Computed values

vdW-DF-C09 run on Ba2Hf3O9Sr (Cmmm) finished: cell volume V = 428.0 Å³, number of formula units Z = 2
DFT (PBEsol) run on La2Ru4SiGe3N2 (Amm2) finished: unit-cell volume (24 atoms) = 402.7 Å³
optPBE-vdW run on ordered IrIn0.5Ga0.5 (P4/mmm) finished: conventional cell volume = 63.72 Å³, number of atoms in the cell = 4
DFT (PBE) run on Al2RhRu3Ti2 (P4/mmm) finished: volume of the conventional unit cell = 113.4 Å³, number of atoms in the cell = 8, volume per atom = 14.18 Å³
SOGGA run on Ge2In4STe (I-4) finished: volume of the unit cell = 470.6 Å³, number of formula units Z = 2, volume per atom = 29.41 Å³
DFT (PBEsol) run on Ta7NbC2N2 (Pm) finished: volume of the unit cell = 161.2 Å³, number of formula units Z = 1
r²SCAN+rVV10 run on BaGeRu2Sc4 (Cmcm) finished: unit-cell volume = 707.5 Å³, number of formula units Z = 4
PBE+D3(BJ) run on Cs5F6Rb (P-3m1) finished: unit cell volume (12 atoms) = 322.4 Å³
HSE06 hybrid DFT run on LaPtSi2 (Cmcm) finished: cell volume (Z = 4) = 311.3 Å³
r2SCAN meta-GGA run on CSi7 (I-42m) finished: cell volume V = 274.1 Å³, number of atoms in the cell = 16
PET-OMat-S (machine-learned potential) run on Al4Co3Ir (Pmmm) finished: volume of the conventional unit cell = 97.73 Å³, number of formula units Z = 1, volume per atom = 12.22 Å³
rVV10 run on Ge3In4PbTe4 (Pm) finished: unit-cell volume = 413.4 Å³, number of formula units Z = 1
PET-OMat-S (machine-learned potential) run on ordered In0.4Al0.4Ga0.2Sb (C2) finished: unit cell volume (20 atoms) = 650.4 Å³
PET-OMat-S (machine-learned potential) run on Al4AsN3 (Cm) finished: volume of the unit cell (16 atoms) = 212.4 Å³
r²SCAN+U run on Na4Ni3O10Sb2 (C2/m) finished: unit cell volume (Z = 2) = 434.7 Å³
DFT-LDA run on ordered In0.5Al0.5Te (R-3m) finished: conventional cell volume (hexagonal axes) = 314.5 Å³, number of atoms in the cell = 12
HSE06 hybrid DFT run on AgAuCdSiSe4 (I-4) finished: unit cell volume (16 atoms) = 409.5 Å³
DFT (PBEsol) run on BH4Li (Pnma) finished: cell volume V (Z = 4) = 201.6 Å³
HISS run on LuMn2Sn2 (I4/mmm) (remark: not the ground state) finished: volume of the conventional unit cell = 233.3 Å³, number of formula units Z = 2, volume per atom = 23.33 Å³
DFT-LDA run on Co3FeNb2 (R-3m) finished: cell volume (hexagonal axes) = 215.8 Å³, number of formula units Z = 3
DFT (PBEsol) run on Cd6HgSe2Te8Zn3 (C2) finished: unit cell volume = 1230 Å³, number of formula units Z = 2
SevenNet-l3i5 (machine-learned potential) run on TiCu7 (P-6m2) finished: cell volume V (8 atoms) = 99.27 Å³
DFT (PBE) run on Cd4SeTe3 (P-4m2) finished: unit cell volume = 278.1 Å³, number of formula units Z = 1, volume per atom = 34.76 Å³
optPBE-vdW run on Fe3Zn (Immm) finished: conventional cell volume = 97.37 Å³, number of atoms in the cell = 8